[r2SCAN with HSE06 band edges] Bi2Si3O9 (P63/m), Pb_Bi, under the most favorable growth conditions for the defect: formation energy at the VBM for charge state +1 = 0.76 eV, formation energy at the VBM for charge state 0 = 1.29 eV, formation energy at the VBM for charge state -1 = 2.67 eV